SrCu2O4 in I41/a, #88, Cu_i center by r²SCAN with HSE06 band edges (remark: further charges may be stable) -> free-to-bound emission linewidth at room temperature (hole capture in charge state +1) 0.23 eV
ScOCl in Pmmn, #59, 2D sheet, 2 layers by r²SCAN+D3(BJ) -> surface EA 3.9 eV